Calculated properties

- ZnAu₄La (F4̄3m), on the lattice of LaPt4Zn: r2SCAN mean distance to the nearest neighbour 2.836 Å, mean distance from the Au site to its 6 nearest neighbours 2.692 Å
- Cu₂IrY₂ (C2/m): r2SCAN permittivity at 633 nm (ε1) -2.7, permittivity at 633 nm (ε2) 19
- In₄IrY (Cmcm), 193Ir Mössbauer spectrum: r2SCAN isomer shift against Ir metal (Ir) -0.04 mm/s
- NiPt₅Fe₄ (P4/mmm), Mn-on-Pt substitution (site 3 of 3), 10% Mn: PBEsol density of states within about 0.4 eV of the Fermi level 1.085 states/eV per atom, spin polarisation near the Fermi level -21.20 %, net spin moment of the cell 29.67 μB, largest spin moment on one atom 3.276 μB
- YAgTe2 (P-3m1): PBEsol (remark: without LO-TO splitting) top optical phonon 178 cm⁻¹
- In₅PSb₄ (Imm2): PBEsol lowest optical phonon at the zone centre (negative if imaginary) 34.43 cm⁻¹, mean lattice thermal conductivity at 300 K 7.600 W/(m K), mean lattice thermal conductivity at 300 K with a single isotope of each element 7.622 W/(m K)
- Cu2HgSnSTe3 (Cm), +2% uniaxial strain along [010]: BEEF-vdW density of states within about 0.2 eV of the Fermi level 0.065 states/eV per atom
- Cd₂AsO₄F (C2/c): r2SCAN elastic constant (C46) 2.2 GPa
- CsTbTe2 (P63/mmc): r²SCAN+rVV10 nearest neighbours (Tb–Te) 3.11 Å, nearest neighbours (Cs–Te) 3.76 Å
- GaNi₃Sc₄ (R3̄m): r2SCAN wavelength (dip in reflectance) 690 nm, reflectance (dip in reflectance) 35 %
- Rb3NaCr2Cl9 (P-3m1): r²SCAN+U+rVV10 net moment 0.47 μB per atom
- Mo(110) on KCl(001) (rock salt structure): r²SCAN+rVV10 with HSE06 band edges electron barrier 2.23 eV
- CsCl-type RuTa: r2SCAN (remark: elastically unstable) density 14.8 g/cm³ [measured: RuTa (L1_0, P4/mmm): density = 14.83 g/cm³]
- Im-3m Nb(111) on P-3m1 La2O2Se(0001): r²SCAN+rVV10 with HSE06 band edges (remark: this method failed a lab check: a barrier's change between two metals on one substrate) electron barrier 0.854 eV, hole barrier 2.41 eV
- Ga₂MnNb₆ (P6̄2m): r2SCAN site moments (Mn) 1.27 μB
- CoSbO₄ (Cmmm): r²SCAN+U nearest neighbours (Co–O) 1.90 Å, nearest neighbours (Sb–O) 1.96 Å
- PbMnIn4S8 (R3m): r2SCAN nearest neighbours (Mn–S) 2.48 Å, nearest neighbours (In–S) 2.53 Å, nearest neighbours (Pb–S) 2.70 Å
- Nb₂Sr₄O₉ (P6₃/m): HSE06 energy of formation -3.01 eV per atom
- FeNiCu (P4/nmm): r2SCAN field gradient Vzz (Fe) 0.67 ×10²¹ V/m², field gradient's asymmetry (Fe) 0.00, field gradient Vzz (Ni) 1.11 ×10²¹ V/m², field gradient's asymmetry (Ni) 0.00, quadrupole coupling size (Ni) 4.37 MHz, highest NQR line (Ni) 2.18 MHz
- C14H14NiO16 (P-1): vdW-DF largest spin moment on one atom 1.638 μB
- (001) In₂CdCu₂Se₅ surface (Cm), terminated by half a plane of Se over CuSe: r²SCAN+rVV10 work function 5.68 eV
- Ga₂Ag₂Sc (R3̄m): r2SCAN states at the Fermi level per eV per atom of its element (Sc 3d) 0.66, states at the Fermi level per eV per atom of its element (Ag 4d) 0.050, states at the Fermi level per eV per atom of its element (Ga 4s) 0.044, states at the Fermi level per eV per atom of its element (Ga 4p) 0.27
- (101) CuSrSF surface (P4/nmm), terminated by Sr over CuF: r2SCAN surface energy 0.73 J/m²
- ε-GaSe (0001)/cubic ScN (100): r²SCAN+rVV10 with HSE06 band edges valence offset (film less substrate) -1.25 eV, conduction offset (film less substrate) -0.39 eV